First-principles data

BaMoF6 (P-1)
functional: r²SCAN+U
vibrational entropy at 50 K: 23.2 J/(mol K)
vibrational entropy at 100 K: 72.8 J/(mol K)
vibrational entropy at 200 K: 158.4 J/(mol K)
vibrational entropy at 298 K: 221.6 J/(mol K)
vibrational entropy at 600 K: 348.8 J/(mol K)
vibrational entropy at 1000 K: 448.0 J/(mol K)

YMg2Al5 (I4/mmm)
functional: r²SCAN
energy above the ground-state hull: 74 meV/atom
cohesive energy: 3.36 eV/atom
DOS at the Fermi level: 0.36 per eV per atom
Sommerfeld parameter γ from the bare DOS at EF: 6.80 mJ/(mol K²)
D_calc: 2.96 g/cm3

Co4Ni4AsP3 (I4mm), P = 5 GPa
functional: PBEsol+DMFT
Sommerfeld coefficient γ: 9.14 mJ/(mol K²)

Ca3IrAg2 (Cmmm)
functional: r²SCAN
energy above the ground-state hull: 69 meV/atom
cohesive energy: 3.47 eV/atom
DOS at the Fermi level: 0.35 per eV per atom
Sommerfeld parameter γ from the bare DOS at EF: 4.98 mJ/(mol K²)
D_calc: 6.37 g/cm3
SOC-corrected formation energy: -0.272 eV/atom

Al2WMo (Fm-3m)
functional: PBEsol+DMFT
Sommerfeld coefficient γ: 12.652 mJ/(mol K²)

CH4LiO3P (P21/c)
functional: r²SCAN+rVV10
vibrational entropy at 50 K: 13 J/(mol K)
vibrational entropy at 100 K: 36 J/(mol K)
vibrational entropy at 200 K: 83 J/(mol K)
vibrational entropy at 298 K: 124 J/(mol K)
vibrational entropy at 600 K: 227 J/(mol K)
vibrational entropy at 1000 K: 323 J/(mol K)

TiNbV4 (F-43m)
functional: PBEsol+DMFT
Sommerfeld coefficient γ: 43.458 mJ/(mol K²)

Cr4InGaC2 (P-6m2), double counting: fixed, bands: pbesol, kelvin: 600
functional: PBEsol+DMFT at 600 K with a fixed double counting
proportion of states on the magnetic ions at the poorer edge of the DMFT band gap, defined as 0 if the gap is absent or set by a broad band: 0.00 %
electronic heat capacity coefficient by DMFT: 38.4 mJ/(mol K²)